| Compound | Symmetry | Case | Method | Remark | Result |
|---|---|---|---|---|---|
| wurtzite aluminium nitride | P6_3mc | Be dopant on an Al site | r²SCAN with HSE06 band edges | further charges may be stable | charge-state transition level (0/1-) referenced to the VBM 1.28 eV; charge-state transition level (0/1-) under the CBM 4.32 eV |
| bixbyite In2O3 | Ia-3 | C on O's site next to Hf on In's site | DFT (r2SCAN) | the host may rearrange around C_O–Hf_In(+5); C_O–Hf_In(+5) may not be converged; C_O–Hf_In(+2) has rearranged away from the named sites | charge-state transition level (5+/2+) referenced to the VBM 1.13 eV |
| a-Al25Hf12.5O62.5 | - | Ti dopant on an Al site, averaged over sites | DFT (r2SCAN) | the same calculation in HSE06 failed its lab check; a learned potential made the glass | charge-state transition level (1+/0) referenced to the VBM 3.01 eV; charge-state transition level (0/1-) referenced to the VBM 4.16 eV |
| kotoite (trimagnesium diborate) | - | Li dopant on a Mg site, 2a position with (x, y, z) = (0, 0, 0) | DD-RSH-CAM | further charges may be stable | charge-state transition level (0/1-) referenced to the VBM 2.78 eV; charge-state transition level (0/1-) under the CBM 6.92 eV |
| stibioclaudetite (SbAsO3) | P21/c | V on As's site | r²SCAN+rVV10 with HSE06 band edges | - | charge-state transition level (1-/2-) referenced to the VBM 3.43 eV; charge-state transition level (1-/2-) under the CBM 1.07 eV; charge-state transition level (2-/4-) referenced to the VBM 3.84 eV; charge-state transition level (2-/4-) under the CBM 0.66 eV |
| monoclinic hafnium dioxide | - | Ba dopant on a Hf site neighboring a Sr dopant on a Hf site | hybrid DFT (HSE06) | - | charge-state transition level (2-/4-) referenced to the VBM 2.21 eV; charge-state transition level (2-/4-) under the CBM 3.48 eV |
| 4H-carborundum | - | P dopant on a C site neighboring a vanadium dopant on a Si site | hybrid DFT (HSE06) | at or just beyond a band edge in HSE06 | charge-state transition level (0/1-) referenced to the VBM 3.23 eV; charge-state transition level (0/1-) under the CBM -0.09 eV |
| Li4SeO5 | C2/c | Mg dopant on a Li site, site (0.2, 0.34, 0.15), multiplicity 8, Wyckoff letter f | r²SCAN with HSE06 band edges | - | charge-state transition level (1+/0) referenced to the VBM 3.44 eV; charge-state transition level (1+/0) under the CBM 1.37 eV; charge-state transition level (0/1-) referenced to the VBM 3.51 eV; charge-state transition level (0/1-) under the CBM 1.29 eV |
| YBiSe3 | P2_1/m | Zr dopant on an Y site | hybrid DFT (HSE06) | - | charge-state transition level (1+/0) referenced to the VBM 1.78 eV; charge-state transition level (1+/0) under the CBM 0.14 eV |
| GaAl2As3 | Cc | C dopant on an As site, 4a position with (x, y, z) = (0.37, 0.25, 0.63) | hybrid DFT (HSE06) | - | charge-state transition level (0/1-) referenced to the VBM 0.05 eV; charge-state transition level (0/1-) under the CBM 2.03 eV |
| zinc blende Si0.5Ge0.5 | - | P dopant on a Si site neighboring a Sb dopant on a Si site, ordered alloy phase | DFT (r2SCAN) | - | charge-state transition level (2+/1+) referenced to the VBM 0.65 eV |
| silver indium tungsten oxide (AgInW2O8) | P2/c | Tm dopant on an Ag site | hybrid DFT (HSE06) | further charges may be stable; 4f levels left out | charge-state transition level (2+/1+) referenced to the VBM 2.56 eV; charge-state transition level (2+/1+) under the CBM 0.96 eV |
| Mg2SeS | R-3m | Li on Mg's site | hybrid DFT (HSE06) | further charges may be stable | charge-state transition level (0/1-) referenced to the VBM 0.04 eV; charge-state transition level (0/1-) under the CBM 2.85 eV |
| Ba2BN2F | Pnma | B vacancy | r²SCAN with HSE06 band edges | - | charge-state transition level (0/1-) referenced to the VBM 2.58 eV; charge-state transition level (0/1-) under the CBM 1.11 eV; charge-state transition level (1-/2-) referenced to the VBM 3.55 eV; charge-state transition level (1-/2-) under the CBM 0.14 eV; charge-state transition level (2-/3-) referenced to the VBM 3.59 eV; charge-state transition level (2-/3-) under the CBM 0.10 eV |
| alpha-quartz SiO2 | P3221 | Mg on Si's site next to interstitial Cu | PBE0 | Mg_Si–Cu_i(0) can rearrange into a lower defect; Mg_Si–Cu_i can rearrange into a lower defect | charge-state transition level (0/1-) referenced to the VBM 4.35 eV |
| Rb2TbScTe4 | P2/m | Rb on the Tb site | r²SCAN+rVV10 with HSE06 band edges | further charges may be stable; 4f levels left out | charge-state transition level (1-/2-) referenced to the VBM 0.31 eV; charge-state transition level (1-/2-) under the CBM 1.41 eV |
| CdGaSbSe | R3m | Si dopant on a Ga site | r²SCAN+rVV10 with HSE06 band edges | - | charge-state transition level (1+/0) referenced to the VBM 0.96 eV; charge-state transition level (1+/0) under the CBM 0.01 eV |
| Ba3Si2As4 | C2/c | Se dopant on an As site, site (0.24, 0.43, 0.25), multiplicity 8, Wyckoff letter f | DD-RSH-CAM | - | charge-state transition level (1+/0) referenced to the VBM 1.41 eV; charge-state transition level (1+/0) under the CBM 0.02 eV |
| elemental silicon-I | - | substitutional S neighboring a Si vacancy | hybrid DFT (HSE06) | - | charge-state transition level (1+/0) referenced to the VBM 0.56 eV; charge-state transition level (1+/0) under the CBM 0.58 eV; charge-state transition level (0/1-) referenced to the VBM 1.05 eV; charge-state transition level (0/1-) under the CBM 0.09 eV |
| rutile stannic oxide | P4_2/mnm | N dopant on an O site | hybrid DFT (HSE06) | N_O(+5) can rearrange into a lower defect; N_O(+5) may not be converged; N_O(+4) may not be converged; the host may rearrange around N_O(+4); the host may rearrange around N_O(+5) | charge-state transition level (5+/4+) referenced to the VBM 0.32 eV; charge-state transition level (5+/4+) under the CBM 2.53 eV |
| Ca2TiSnSi2O10 | P-1 | Li dopant on a Ca site | DD-RSH-CAM | further charges may be stable | charge-state transition level (0/1-) referenced to the VBM 2.66 eV; charge-state transition level (0/1-) under the CBM 4.43 eV |
| Sc2WO6 | P42/mnm | Zr on Sc's site | r²SCAN with HSE06 band edges | further charges may be stable | charge-state transition level (1+/0) referenced to the VBM 3.17 eV; charge-state transition level (1+/0) under the CBM 0.77 eV |
| PtO2 | P63mc | F on O's site, site 2a at 0 0 0.11 | hybrid DFT (HSE06) | - | charge-state transition level (1+/0) referenced to the VBM 1.37 eV; charge-state transition level (1+/0) under the CBM 1.67 eV |
| skutterudite Co2Ge3Te3 | R-3 | interstitial H | r²SCAN with HSE06 band edges | - | charge-state transition level (1+/1-) referenced to the VBM 0.50 eV; charge-state transition level (1+/1-) under the CBM 0.60 eV |